Simulation summary

compound, space group, method, unit cell volume [Å³], number of formula units Z
SrMg₅Ag₂, "Immm, no. 71", r2SCAN meta-GGA, 391.5, 2